Calculated properties

At the r2SCAN+U+rVV10 level, NaSn2VCl8 [P2/m] shows a number of electrons in occupied 5s states per Sn atom of 1.9, an occupied Sn 5s band center relative to the valence band maximum of -4.75 eV, a number of electrons in occupied 5p states per Sn atom of 1.3, a number of electrons in occupied 3d states per V atom of 3.4, an occupied V 3d band center relative to the valence band maximum of -2.20 eV and a number of electrons in occupied 3p states per Cl atom of 5.5.
At the r²SCAN level, NiZr2N [Cmcm] shows an unscreened intraband plasma energy of 3.92 eV, a lowest bare plasma energy over all polarisations of 3.26 eV, a lowest plasmon energy of 14.45 eV, a solar absorptance αs (opaque) of 47 %, a luminous transmittance T_lum for a 10 nm thin film of 29 % and a width of the energy range where the principal components of Re ε differ in sign of 0.00 eV.
According to r2SCAN+rVV10, amorphous Sb0.57Se0.43 (remark: a learned potential made the glass; this method failed its lab check; its conductivities tend to be low) has an Allen–Feldman (AF) thermal conductivity at T = 300 K of 0.176 W/m-K and a thermal diffusivity (300 K) of 0.135 mm²/s.
According to PBEsol, LuCa2GeN [P4/mmm] has a Debye temperature (elastic) of 411.0 K.
According to r²SCAN, NiPdPtIn [F-43m] has a plasma frequency of 3.84 eV, a root mean square (RMS) electron velocity on the Fermi surface of 3.71 ×10⁵ m/s and a ρ0 × λ of 14.3 ×10⁻¹⁶ Ω m².
At the r2SCAN+rVV10 level, InAlNbSe5 [C2] shows a mean atomic volume of 26.3 A^3/atom.
At the r²SCAN level, Sc2WN4 [P21/m] shows a theoretical smallest valence-to-conduction band separation at the same k-point of 1.90 eV.
According to r²SCAN, PbRuLa3 [Pm-3m] has a compression modulus of 54 GPa.
At the HSE06 level, PuPtPbO6 [P-31c] shows a theoretical smallest valence-to-conduction band separation at the same k-point of 2.92 eV, a theoretical band gap including spin-orbit coupling of 2.52 eV and a theoretical smallest direct gap including spin–orbit coupling (SOC) of 2.54 eV.
At the r2SCAN+rVV10 level, AlPt2Ba2 [R-3m] shows a nearest-neighbour bond length d(Pt–Al) of 2.59 angstrom and a nearest-neighbour bond length d(Ba–Pt) of 3.23 angstrom.
According to r2SCAN+rVV10, the (11-20) Cu2Hf surface [P6/mmm] (thickness t = 6.3 Å) has a density of states N(E) averaged over approximately EF ± 0.2 eV of 0.967 states/eV per atom.
At the r²SCAN level, Ce4CO3 [R-3m] shows a plasma frequency of 2.62 eV, a root mean square (RMS) electron velocity on the Fermi surface of 2.72 ×10⁵ m/s, a ρ0 × λ of 22.0 ×10⁻¹⁶ Ω m², a min. plasma freq. of 2.56 eV, a largest principal plasma frequency of 2.65 eV and a ρλ product along the best axis of 21.0 ×10⁻¹⁶ Ω m².